tetragonal YVO4 in I41/amd, Mg_Y defect, in the growth regime where the defect forms most readily | r²SCAN with HSE06 band edges | energy of formation for net charge +1 with the electron chemical potential at the VBM: 1.70 eV | energy of formation for net charge 0 with the electron chemical potential at the VBM: 2.72 eV | energy of formation for net charge -1 with the electron chemical potential at the VBM: 3.75 eV
antifluorite Mg2Ge in Fm-3m, Al on Mg's site, in the growth that favours it most | r²SCAN with HSE06 band edges | energy of formation for net charge +1 with the electron chemical potential at the VBM: 0.04 eV | energy of formation for net charge 0 with the electron chemical potential at the VBM: 0.54 eV